r2SCAN+rVV10 run on C2H8I2N4S2 (C2/c) finished: elastic constant C46 = 1.7 GPa
DFT-r2SCAN run on LaRhSi2 (R-3m) finished: elastic constant C11 = 217 GPa, elastic constant C12 = 135 GPa, elastic constant C13 = 68.9 GPa, elastic constant C33 = 163 GPa, elastic constant C44 = 65.5 GPa, elastic constant C14 = 38.3 GPa
DFT-r2SCAN run on Ba3Ga3N5 (P-1) finished: elastic constant C45 = 2.5 GPa, elastic constant C46 = -11.9 GPa, elastic constant C56 = -6.0 GPa
DFT-r2SCAN run on Pt3Cu5 (Cmmm) finished: elastic constant C11 = 229 GPa, elastic constant C12 = 188 GPa, elastic constant C13 = 179 GPa, elastic constant C22 = 257 GPa, elastic constant C23 = 172 GPa, elastic constant C33 = 259 GPa
r2SCAN+rVV10 run on (C4H4N2)(C6H2O2F4) (P-1) finished: elastic constant C24 = 9.0 GPa, elastic constant C25 = 2.3 GPa, elastic constant C26 = -0.7 GPa, elastic constant C34 = 12.7 GPa, elastic constant C35 = -1.1 GPa, elastic constant C36 = -1.0 GPa
DFT-r2SCAN run on Sc4SiCSb (Cmcm) finished: elastic constant C44 = 35.9 GPa, elastic constant C55 = 88.9 GPa, elastic constant C66 = 35.8 GPa
DFT-r2SCAN run on Ti5VS10 (P-1) finished: elastic constant C11 = 156 GPa, elastic constant C12 = 25.3 GPa, elastic constant C13 = 29.2 GPa, elastic constant C22 = 93.1 GPa, elastic constant C23 = 29.1 GPa, elastic constant C33 = 121 GPa
DFT-r2SCAN run on Nb14RuPt (Cmmm) finished: elastic constant C11 = 269 GPa, elastic constant C12 = 156 GPa, elastic constant C13 = 149 GPa, elastic constant C22 = 244 GPa, elastic constant C23 = 171 GPa, elastic constant C33 = 272 GPa
DFT-r2SCAN run on Sr2CoRhIn4 (Amm2) finished: elastic constant C44 = 26.8 GPa, elastic constant C55 = 27.9 GPa, elastic constant C66 = 50.1 GPa
DFT-r2SCAN run on BaPdGe2 (Pmmn) finished: elastic constant C11 = 112 GPa, elastic constant C12 = 67.1 GPa, elastic constant C13 = 18.2 GPa, elastic constant C22 = 97.0 GPa, elastic constant C23 = 35.5 GPa, elastic constant C33 = 89.8 GPa
DFT-r2SCAN run on Cu2GaAlSe2S2 (C2) finished: elastic constant C46 = -0.9 GPa
DFT-r2SCAN run on RhPd2Al3 (P4/mmm) finished: elastic constant C11 = 262 GPa, elastic constant C12 = 138 GPa, elastic constant C13 = 157 GPa, elastic constant C33 = 228 GPa, elastic constant C44 = 102 GPa, elastic constant C66 = 94.1 GPa
r2SCAN+U run on WOF3 (P212121) finished: elastic constant C11 = 40.1 GPa, elastic constant C12 = 27.8 GPa, elastic constant C13 = 18.4 GPa, elastic constant C22 = 92.3 GPa, elastic constant C23 = 32.1 GPa, elastic constant C33 = 74.8 GPa
DFT-r2SCAN run on GaAl14Si (Amm2) finished: elastic constant C44 = 30.2 GPa, elastic constant C55 = 26.0 GPa, elastic constant C66 = 26.1 GPa
r2SCAN+rVV10 and r2SCAN run on C8H20BNaO4 (P21212) finished: elastic constant C44 = 3.6 GPa, elastic constant C55 = 3.6 GPa, elastic constant C66 = 1.2 GPa
DFT-r2SCAN run on Nb3Fe8Cu (R3m) finished: elastic constant C11 = 283 GPa, elastic constant C12 = 105 GPa, elastic constant C13 = 82.2 GPa, elastic constant C33 = 303 GPa, elastic constant C44 = 85.0 GPa, elastic constant C14 = -21.1 GPa
r2SCAN+rVV10 run on C28H32N2Si2 (P-1) finished: elastic constant C44 = 9.0 GPa, elastic constant C55 = 5.5 GPa, elastic constant C66 = 8.3 GPa, elastic constant C14 = -3.6 GPa, elastic constant C15 = 2.0 GPa, elastic constant C16 = -3.2 GPa
DFT-r2SCAN run on Ag2Ga2TeS3 (C2) finished: elastic constant C11 = 79.9 GPa, elastic constant C12 = 48.2 GPa, elastic constant C13 = 45.6 GPa, elastic constant C22 = 72.4 GPa, elastic constant C23 = 51.0 GPa, elastic constant C33 = 92.5 GPa
DFT-r2SCAN run on K2BeF4 (Pnma) finished: elastic constant C11 = 71.2 GPa, elastic constant C12 = 24.9 GPa, elastic constant C13 = 25.0 GPa, elastic constant C22 = 57.8 GPa, elastic constant C23 = 19.0 GPa, elastic constant C33 = 58.6 GPa
DFT-r2SCAN run on NdTm3S6 (P21/m) finished: elastic constant C44 = 42.3 GPa, elastic constant C55 = 39.8 GPa, elastic constant C66 = 28.9 GPa, elastic constant C15 = 1.0 GPa, elastic constant C25 = -1.0 GPa, elastic constant C35 = -9.7 GPa
DFT-r2SCAN run on LaCo8P5 (Pmmn) finished: elastic constant C44 = 109 GPa, elastic constant C55 = 104 GPa, elastic constant C66 = 111 GPa
DFT-r2SCAN run on Ta5VMn4 (P4/mmm) finished: elastic constant C11 = 445 GPa, elastic constant C12 = 134 GPa, elastic constant C13 = 127 GPa, elastic constant C33 = 403 GPa, elastic constant C44 = 96.5 GPa, elastic constant C66 = 91.7 GPa
DFT-r2SCAN run on SrVTeO6 (P312) finished: elastic constant C11 = 235 GPa, elastic constant C12 = 123 GPa, elastic constant C13 = 52.1 GPa, elastic constant C33 = 111 GPa, elastic constant C44 = 38.2 GPa, elastic constant C15 = -20.1 GPa
DFT-r2SCAN run on Sr3MgRh3 (Cmcm) finished: elastic constant C44 = 23.5 GPa, elastic constant C55 = 26.9 GPa, elastic constant C66 = 28.6 GPa